DFT results

V<sub>6</sub>CrGa (Pm-3, #200) by DFT-r2SCAN → volume dependence of the magnetic moment, ∂ln m/∂ln V 5.59, bulk modulus −V(∂P/∂V) 170 GPa
Mn<sub>2</sub>NbSe<sub>6</sub> (C2/m, #12) by r2SCAN+rVV10 → volume dependence of the magnetic moment, ∂ln m/∂ln V 0.36, bulk modulus −V(∂P/∂V) 30.2 GPa